When RhFe2Sr3O9 (space group P-3m1, #164) is calculated with r2SCAN+U shifted to the HSE06 gap, the calculated E_onset − Eg is 0.11 eV, the direct absorption edge (α = 10 μm⁻¹) is 1.28 eV, the α_dir(589 nm) is 43 per μm and the photovoltaic efficiency limit of a 0.5 μm film from direct optical transitions is 23.3 %.
When C8H16Br4S4Sn (space group Cmcm, #63) is calculated with r2SCAN+rVV10 shifted to the HSE06 gap, the calculated E_onset − Eg is 0.18 eV, the direct absorption edge (α = 10 μm⁻¹) is 2.73 eV, the α_dir(589 nm) is 0.00 per μm and the photovoltaic efficiency limit of a 0.5 μm film from direct optical transitions is 10.0 %.
We ran r2SCAN shifted to the HSE06 gap on BiAuOSe (space group P21) and found that its calculated E_onset − Eg is 0.14 eV, its direct absorption edge (α = 10 μm⁻¹) is 2.55 eV, its α_dir(589 nm) is 1.8 per μm and its photovoltaic efficiency limit of a 0.5 μm film from direct optical transitions is 21.6 %.
When RbV2O13I3 (space group Ima2, #46) is calculated with r2SCAN shifted to the HSE06 gap, the calculated E_onset − Eg is 0.06 eV, the direct absorption edge (α = 10 μm⁻¹) is 3.22 eV, the α_dir(589 nm) is 0.00 per μm and the photovoltaic efficiency limit of a 0.5 μm film from direct optical transitions is 7.3 %.
When La3BiTe3 (space group R-3) is calculated with r2SCAN shifted to the HSE06 gap + spin-orbit coupling, the calculated E_onset − Eg is 0.22 eV, the direct absorption edge (α = 10 μm⁻¹) is 1.19 eV, the α_dir(589 nm) is 14 per μm and the photovoltaic efficiency limit of a 0.5 μm film from direct optical transitions is 15.0 %.
We ran r2SCAN+rVV10 shifted to the HSE06 gap on CaSn4Te5 (space group Immm) and found that its calculated E_onset − Eg is 0.15 eV, its direct absorption edge (α = 10 μm⁻¹) is 1.12 eV, its α_dir(589 nm) is 100 per μm and its photovoltaic efficiency limit of a 0.5 μm film from direct optical transitions is 18.3 %.
When Na2Cr2PuS6 (space group C2/m) is calculated with r2SCAN shifted to the HSE06 gap, the calculated E_onset − Eg is 0.30 eV, the α_dir(589 nm) is 0.00 per μm and the photovoltaic efficiency limit of a 0.5 μm film from direct optical transitions is 15.1 %.
When Sr4P2IBr (space group R-3m, #166) is calculated with r2SCAN+rVV10 shifted to the HSE06 gap, the calculated E_onset − Eg is 0.14 eV, the direct absorption edge (α = 10 μm⁻¹) is 2.76 eV, the α_dir(589 nm) is 0.00 per μm and the photovoltaic efficiency limit of a 0.5 μm film from direct optical transitions is 13.6 %.
We ran r2SCAN shifted to the HSE06 gap on TiAg2RbF8 (space group P-1, #2) and found that its calculated E_onset − Eg is 0.04 eV, its direct absorption edge (α = 10 μm⁻¹) is 1.17 eV, its α_dir(589 nm) is 0.73 per μm and its photovoltaic efficiency limit of a 0.5 μm film from direct optical transitions is 15.7 %.
When Ac2NSeBr (space group C2/m, #12) is calculated with r2SCAN+rVV10 shifted to the HSE06 gap, the calculated E_onset − Eg is 0.83 eV, the direct absorption edge (α = 10 μm⁻¹) is 3.36 eV, the α_dir(589 nm) is 0.00 per μm and the photovoltaic efficiency limit of a 0.5 μm film from direct optical transitions is 5.1 %.
When Mg6FeVO8 (space group Cmmm) is calculated with r2SCAN+U shifted to the HSE06 gap, the calculated E_onset − Eg is 0.36 eV, the direct absorption edge (α = 10 μm⁻¹) is 5.12 eV, the α_dir(589 nm) is 0.00 per μm and the photovoltaic efficiency limit of a 0.5 μm film from direct optical transitions is 2.5 %.
When Cu2P8Se3I2 (space group Pbcm, #57) is calculated with r2SCAN+rVV10 shifted to the HSE06 gap, the calculated E_onset − Eg is 0.16 eV, the direct absorption edge (α = 10 μm⁻¹) is 2.70 eV, the α_dir(589 nm) is 0.00 per μm and the photovoltaic efficiency limit of a 0.5 μm film from direct optical transitions is 14.8 %.
When VY3Li3S8 (space group R-3m, #166) is calculated with r2SCAN shifted to the HSE06 gap, the calculated E_onset − Eg is 0.05 eV, the direct absorption edge (α = 10 μm⁻¹) is 2.36 eV, the α_dir(589 nm) is 8.5 per μm and the photovoltaic efficiency limit of a 0.5 μm film from direct optical transitions is 28.1 %.
We ran r2SCAN shifted to the HSE06 gap on GaLiNa2P2 (space group Cmce, #64) and found that its calculated E_onset − Eg is 0.05 eV, its direct absorption edge (α = 10 μm⁻¹) is 2.94 eV, its α_dir(589 nm) is 0.00 per μm and its photovoltaic efficiency limit of a 0.5 μm film from direct optical transitions is 15.7 %.
When ZnMgNa2Sb2 (space group Ibam, #72) is calculated with r2SCAN+rVV10 shifted to the HSE06 gap, the calculated E_onset − Eg is 1.00 eV, the direct absorption edge (α = 10 μm⁻¹) is 2.43 eV, the α_dir(589 nm) is 2.9 per μm and the photovoltaic efficiency limit of a 0.5 μm film from direct optical transitions is 10.9 %.
When TaRbFr2Te4 (space group I-42m, #121) is calculated with r2SCAN+rVV10 shifted to the HSE06 gap, the calculated E_onset − Eg is 0.02 eV, the direct absorption edge (α = 10 μm⁻¹) is 2.58 eV, the α_dir(589 nm) is 0.00 per μm and the photovoltaic efficiency limit of a 0.5 μm film from direct optical transitions is 19.3 %.
When TlHg2AlCl4 (space group P1) is calculated with r2SCAN+rVV10 shifted to the HSE06 gap, the calculated E_onset − Eg is 0.40 eV, the direct absorption edge (α = 10 μm⁻¹) is 2.61 eV, the α_dir(589 nm) is 0.00 per μm and the photovoltaic efficiency limit of a 0.5 μm film from direct optical transitions is 10.4 %.
We ran r2SCAN shifted to the HSE06 gap on Li2RbP (space group Pmmn, #59) and found that its calculated E_onset − Eg is 0.51 eV, its direct absorption edge (α = 10 μm⁻¹) is 2.65 eV, its α_dir(589 nm) is 1.8 per μm and its photovoltaic efficiency limit of a 0.5 μm film from direct optical transitions is 18.9 %.
When Ce2SrSe2F4 (space group I4/mmm, #139) is calculated with r2SCAN shifted to the HSE06 gap, the calculated E_onset − Eg is 0.01 eV, the direct absorption edge (α = 10 μm⁻¹) is 3.78 eV, the α_dir(589 nm) is 0.00 per μm and the photovoltaic efficiency limit of a 0.5 μm film from direct optical transitions is 15.8 %.
We ran r2SCAN+rVV10 shifted to the HSE06 gap on C14H9CuN6S (space group P-1, #2) and found that its calculated E_onset − Eg is 0.44 eV, its direct absorption edge (α = 10 μm⁻¹) is 3.22 eV, its α_dir(589 nm) is 1.5 per μm and its photovoltaic efficiency limit of a 0.5 μm film from direct optical transitions is 18.1 %.
When In2Ba3Sb4 (space group Pnnm, #58) is calculated with r2SCAN+rVV10 shifted to the HSE06 gap, the calculated E_onset − Eg is 0.15 eV, the direct absorption edge (α = 10 μm⁻¹) is 1.76 eV, the α_dir(589 nm) is 15 per μm and the photovoltaic efficiency limit of a 0.5 μm film from direct optical transitions is 12.4 %.
When HfCrCuS4 (space group P2/m, #10) is calculated with r2SCAN shifted to the HSE06 gap, the calculated E_onset − Eg is 0.02 eV, the direct absorption edge (α = 10 μm⁻¹) is 1.78 eV, the α_dir(589 nm) is 18 per μm and the photovoltaic efficiency limit of a 0.5 μm film from direct optical transitions is 31.9 %.
When C8H24MnN2Se10Sn4 (space group I-4, #82) is calculated with r2SCAN+rVV10 shifted to the HSE06 gap, the calculated E_onset − Eg is 0.12 eV, the direct absorption edge (α = 10 μm⁻¹) is 2.83 eV, the α_dir(589 nm) is 0.00 per μm and the photovoltaic efficiency limit of a 0.5 μm film from direct optical transitions is 16.8 %.
When LiCeTeSe (space group R3m) is calculated with r2SCAN+rVV10 shifted to the HSE06 gap, the calculated E_onset − Eg is 0.25 eV, the direct absorption edge (α = 10 μm⁻¹) is 3.77 eV, the α_dir(589 nm) is 0.00 per μm and the photovoltaic efficiency limit of a 0.5 μm film from direct optical transitions is 10.0 %.
When Na3CeU2Se6 (space group C2/m) is calculated with r2SCAN+rVV10 shifted to the HSE06 gap, the calculated E_onset − Eg is 0.05 eV, the direct absorption edge (α = 10 μm⁻¹) is 1.05 eV, the α_dir(589 nm) is 11 per μm and the photovoltaic efficiency limit of a 0.5 μm film from direct optical transitions is 26.8 %.
When RbMnAuS2 (space group Cmme) is calculated with r2SCAN+rVV10 shifted to the HSE06 gap, the calculated E_onset − Eg is 0.11 eV, the direct absorption edge (α = 10 μm⁻¹) is 2.68 eV, the α_dir(589 nm) is 0.00 per μm and the photovoltaic efficiency limit of a 0.5 μm film from direct optical transitions is 12.1 %.
When AuRb4OBr (space group I4mm, #107) is calculated with r2SCAN+rVV10 shifted to the HSE06 gap, the calculated E_onset − Eg is 0.10 eV, the direct absorption edge (α = 10 μm⁻¹) is 3.41 eV, the α_dir(589 nm) is 1.4 per μm and the photovoltaic efficiency limit of a 0.5 μm film from direct optical transitions is 24.0 %.
When FeCuCs2Br6 (space group I4/mmm, #139) is calculated with r2SCAN+U+rVV10 shifted to the HSE06 gap, the calculated E_onset − Eg is 0.29 eV, the direct absorption edge (α = 10 μm⁻¹) is 1.64 eV, the α_dir(589 nm) is 40 per μm and the photovoltaic efficiency limit of a 0.5 μm film from direct optical transitions is 23.8 %.
We ran r2SCAN shifted to the HSE06 gap on In3PtNa4O8 (space group C2/m, #12) and found that its calculated E_onset − Eg is 0.13 eV, its direct absorption edge (α = 10 μm⁻¹) is 2.42 eV, its α_dir(589 nm) is 0.00 per μm and its photovoltaic efficiency limit of a 0.5 μm film from direct optical transitions is 9.2 %.
We ran r2SCAN+rVV10 shifted to the HSE06 gap on C19H14N2O4 (space group P-1) and found that its calculated E_onset − Eg is 0.08 eV, its direct absorption edge (α = 10 μm⁻¹) is 2.38 eV, its α_dir(589 nm) is 0.00 per μm and its photovoltaic efficiency limit of a 0.5 μm film from direct optical transitions is 17.0 %.
We ran r2SCAN+rVV10 shifted to the HSE06 gap on Rb3Sb2Br9 (space group P-3m1, #164) and found that its calculated E_onset − Eg is 0.04 eV, its direct absorption edge (α = 10 μm⁻¹) is 2.69 eV, its α_dir(589 nm) is 0.00 per μm and its photovoltaic efficiency limit of a 0.5 μm film from direct optical transitions is 14.4 %.
We ran r2SCAN shifted to the HSE06 gap on Ta2CuLaO7Br (space group P4/mmm, #123) and found that its calculated E_onset − Eg is 0.06 eV, its direct absorption edge (α = 10 μm⁻¹) is 2.71 eV, its α_dir(589 nm) is 0.00 per μm and its photovoltaic efficiency limit of a 0.5 μm film from direct optical transitions is 17.8 %.